Computed values

DFT (r2SCAN) run on Hf16Nb17Ge15 (Cm), neutral niobium-site vacancy (V_Nb) finished: change in total cell magnetization due to one vacancy = 0.00 μ_B
r²SCAN+rVV10 run on a-Si-B-O-N (cation ratio Si:B = 83:17, N/(N+O) = 0.6) (remark: a learned potential made the glass; the cells have voids) finished: longitudinal sound velocity vl = 8.67 km s⁻¹, transverse elastic wave velocity = 5.01 km s⁻¹
r²SCAN+SOC run on K3ReO2(CN)4 (P-1), valence-band holes (remark: The holes are so heavy that they may hop rather than move in bands, which the calculation assumes) finished: maximum PF/τ at room temperature = 3.2 ×10¹⁰ W/(m K² s), maximum PF/τ at 600 K = 1.9 ×10¹⁰ W/(m K² s), maximum PF/τ at 900 K = 1.3 ×10¹⁰ W/(m K² s)
DFT (r2SCAN) run on La6Mg22Al (Fm-3m) finished: vibrational Helmholtz energy A_vib at 50 K = 29 meV atom⁻¹, vibrational Helmholtz energy A_vib at 100 K = 25 meV atom⁻¹, vibrational Helmholtz energy A_vib at 200 K = 5 meV atom⁻¹, vibrational Helmholtz energy A_vib at 298 K = -26 meV atom⁻¹, vibrational Helmholtz energy A_vib at 600 K = -163 meV atom⁻¹, vibrational Helmholtz energy A_vib at 1000 K = -406 meV atom⁻¹
hybrid DFT (HSE06) run on TaNiSi (F-43m), -2% biaxial strain in the (001) plane finished: wavenumber of the lowest-lying optical phonon at the Brillouin zone centre (negative if imaginary) = 234.5 cm⁻¹
r²SCAN+rVV10 run on digallium trisulfide (Ga2S3) (Cmc21) finished: stiffness coefficient c11 = 128 GPa, stiffness coefficient c12 = 22.2 GPa, stiffness coefficient c13 = 36.9 GPa, stiffness coefficient c22 = 43.3 GPa, stiffness coefficient c23 = 8.4 GPa, stiffness coefficient c33 = 172 GPa
hybrid DFT (HSE06) run on Ru2Co2NiAl5 (Amm2), (0 1 0) surface plane, film 8.1 angstroms in thickness finished: magnetic moment per atom = 0.2 μ_B/atom
r²SCAN+SOC run on uranium tetrafluoride oxide (UOF4) (R3m), valence-band holes (remark: The holes are so heavy that they may hop rather than move in bands, which the calculation assumes) finished: maximum PF/τ at room temperature = 3.5 ×10¹⁰ W/(m K² s), maximum PF/τ at 600 K = 3.6 ×10¹⁰ W/(m K² s), maximum PF/τ at 900 K = 3.4 ×10¹⁰ W/(m K² s)
r²SCAN+rVV10 run on Rb2HoYSe4 (P2/m) finished: electron DOS effective mass = 1.2 m₀, effective DOS Nc (T = 300 K) = 3.2e+19 cm^-3, energy difference between the first and second conduction bands = 0.01 eV, mh = 0.72 m₀, hole density-of-states effective mass = 1.4 m₀, NV (300 K) = 4.3e+19 cm^-3
DFT (r2SCAN) run on TaNb6Al (Cmmm) finished: stiffness coefficient c44 = 48.7 GPa, stiffness coefficient c55 = 34.0 GPa, stiffness coefficient c66 = 49.4 GPa
r²SCAN+SOC run on Bi2Cu2O2SeS (P4mm), negative charge carriers (e⁻) (remark: The undoped crystal's own electrons and holes change the coefficient by 10 μV/K or more up to 10¹⁹ per cm³ at 600 K and up to 10¹⁹ at 900 K, and the second set's often at heavier doping and lower temperature too. Those values hang on the gap, and on giving electrons and holes the same relaxation time. r2SCAN usually makes a gap too narrow. HSE06 gives these bands a gap of 0.82 eV) finished: Seebeck coefficient at 600 K and a carrier concentration of 1e+18 cm⁻³ = -186 μV/K, Seebeck coefficient at 600 K and a carrier concentration of 1e+19 cm⁻³ = -239 μV/K, Seebeck coefficient at 600 K and a carrier concentration of 1e+20 cm⁻³ = -134 μV/K, Seebeck coefficient at 600 K and a carrier concentration of 1e+21 cm⁻³ = -75 μV/K
DFT (r2SCAN) run on MgNiAs (Pnma) finished: mean Mg Bader volume = 5.8 Å3, mean Ni Bader volume = 14.9 Å3, mean As Bader volume = 24.2 Å3
DFT (r2SCAN) run on La9In3C2 (P-3m1), (10-10) surface plane, top layer 2 La, then LaInC, 2 La and LaInC finished: vacuum work function = 2.6 eV
AM05 run on Mg2CuAlSe4 (I-42m), (100) in-plane biaxial strain of -1.5% finished: mean atomic volume = 24 Å³/atom
r²SCAN+rVV10 run on a-Zn0.49Ga0.25Zr0.2In0.06Ox (remark: a learned potential made the glass) finished: density ρ = 5.417 g/cm^3, Young's modulus = 100.477 GPa, ⟨CN_cation⟩ = 4.711, average bond distance = 2.003 Å, E_form = -2.200 eV per atom
r²SCAN+rVV10 run on BaSrMgBi2 (Cmc21), at 300 K finished: phononic part of the thermal conductivity for heat flow along the crystallographic a axis = 2.2 W/m·K, lattice thermal conductivity along [010] = 1.3 W/m·K, phonon thermal conductivity parallel to c = 1.2 W/m·K
r²SCAN+rVV10 run on ScB12(110) [Fm-3m] deposited on Mg3P2O8(011) [P21/c] finished: shortest interatomic distance across the interface = 1.49 Å, potential step due to the interface dipole = 0.88 eV
r²SCAN+rVV10 run on Fm-3m Au(100) on Fm-3m ThSe(100) finished: work of separation = 2.39 J m-2, shortest interatomic distance across the interface = 3.02 Å, ΔΦ (Au relative to ThSe) = 2.57 eV
r²SCAN+U run on MnV(PO4)2(OH)2 (P-1) finished: Curie temp. = 34 K, TMF = 79 K, paramagnetic Curie–Weiss temperature = 50 K, magnon bandwidth = 55 meV, spin wave stiffness D = 29 meV Å², exchange stiffness A = 0.28 pJ/m
HSE06+SOC run on BaMg5Sb4 (P-3m1), valence-band holes finished: Seebeck coefficient at 900 K and a carrier concentration of 1e+19 cm⁻³ = 333 μV/K, Seebeck coefficient at 900 K and a carrier concentration of 1e+20 cm⁻³ = 183 μV/K, Seebeck coefficient at 900 K and a carrier concentration of 1e+21 cm⁻³ = 68 μV/K
hybrid DFT (HSE06) run on pyrochlore indium pyrosilicate, tungsten on the indium site (W_In), on 1 of 8 sublattice sites (remark: doubtful: the moment doesn't fit the electron count, so bands are partly filled on this k-mesh) finished: computed widest band gap in the vicinity of the Fermi level = 1.966 eV, computed energy of the lowest unoccupied state relative to the highest occupied state = 0.000 eV, total magnetic moment per cell = 1.25 μ_B, largest single-site spin moment (m_max) = 0.738 μ_B
DFT (r2SCAN) run on SrCaZnN2 (I4mm) finished: energy above the ground-state hull = 33 meV atom⁻¹, cohesive energy Ec = 3.75 eV per atom, density ρ = 4.18 g/cm^3
DFT (r2SCAN) run on TaRuBe (P-62m) finished: electric field gradient Vzz at Ta = 13.3 ×10²¹ V/m², (Vxx − Vyy)/Vzz at the Ta site = 0.03, modulus of the tantalum nuclear quadrupole coupling e²Qq/h = 1022 MHz, highest Ta NQR frequency = 219 MHz, electric field gradient Vzz at Ru = 8.16 ×10²¹ V/m², (Vxx − Vyy)/Vzz at the Ru site = 0.67
r²SCAN+rVV10 with HSE06 band edges run on CdIn4P4Se (R3m), selenium-site vacancy (V_Se), in the growth environment that most promotes this defect finished: defect formation energy at mid-gap = 1.29 eV